C5H8ClN3 (space group C2/m, #12) by r²SCAN+rVV10 => n-type DOS effective mass 3.9 m_0, NC (300 K) 1.9e+20 cm^-3, spacing of the two lowest CBs 0.42 eV, hole effective mass mp* 9.2 m_0, mh* (DOS) 10 m_0, Nv at room temperature 8e+20 cm^-3
MnMg2SrN4 (space group Pmn21, #31) by r2SCAN => ΔHf -0.72 eV per atom
amorphous silver-tellurium (11 at.% Ag and 89 at.% Te) by r²SCAN+rVV10 (remark: a learned potential made the glass; this method failed its lab check; its conductivities tend to be low) => κAF at 600 K 0.165 W/(m K)
CoMnW (space group Imma, #74) by r2SCAN => size of the spin moment per manganese atom with spin-orbit interaction included 2.64 Bohr magnetons
ZnCaBa (space group P4/nmm, #129), Ag(Zn) defect, 1 in every 8 substituted by r2SCAN => DOS near EF (about ±0.4 eV) 0.903 states/eV per atom
AlSb3O6 (space group Cmc21, #36), (010) slab by r2SCAN => surface energy γ 0.10 J/m2
PbCaS2 (space group C2/m, #12) by MS1 => volume 25.4 Å³/atom
Ti2P (space group Pnma) by r2SCAN => EFG tensor eigenvalue Vzz for P 2.86 ×10²¹ V/m², ηQ(P) 0.33